With GW (G0W0 from HSE06), we obtain for Ag2CuSbS4 in I-42m a quasiparticle weight at the valence band maximum of 0.73 and a spectral weight of the quasiparticle peak at the CBM of 0.76.